First-principles data

According to PET-MAD-S 1.6+D3(BJ) (machine-learned potential), tetragonal AlBeGaTe₄ [I4̄, tetragonal] has a cell volume V of 396.6 Å³ and a number of formula units Z of 2. At the PBEsol level, Ag5Cu [P4/mmm] shows a cell volume V of 94.68 Å³ and a number of formula units Z of 1. At the PBEsol level, Hf2Si [I4/mcm] shows a cell volume V of 219.2 Å³ and a number of formula units Z of 4. At the PBE level, tetragonal ordered Hf₀.₅Zr₀.₅C [P4/nmm, tetragonal] shows a cell volume V of 102.5 Å³ and a number of atoms in the cell of 8. At the PET-OMat-S (machine-learned potential) level, cubic AlCoNiTi [F4̄3m, cubic] shows a cell volume V of 201.4 Å³ and a number of atoms in the cell of 16. According to PET-OMat-S (machine-learned potential), tetragonal MgSi₂SrZn [I4̄m2, tetragonal] has a cell volume V of 210.2 Å³, a number of formula units Z of 2 and a volume per atom of 21.02 Å³. According to r²SCAN+rVV10, trigonal InNb₂S₄Sn [P3̄m1, trigonal] has a cell volume V (Z = 2) of 332.2 Å³. According to PET-OMAD-S (machine-learned potential), RuOs2P12 [P-1] has a cell volume V of 231.0 Å³ and a number of formula units Z of 1. At the PBEsol level, hexagonal HfTe₂ [P6₃mc, hexagonal] shows a cell volume V of 175.7 Å³ and a number of atoms in the cell of 6. At the PET-OMAD-S (machine-learned potential) level, tetragonal AlGaLaSnZn [P4mm, tetragonal] shows a cell volume V (Z = 4) of 429.7 Å³ and a volume per atom of 21.48 Å³. At the HSE06 level, AgCu2NbSe4 [P-42m] shows a cell volume V of 206.4 Å³ and a number of atoms in the cell of 8. According to r²SCAN+U+rVV10, triclinic AgFeO₄Se [P1̄, triclinic] has a cell volume V (Z = 2) of 185.8 Å³.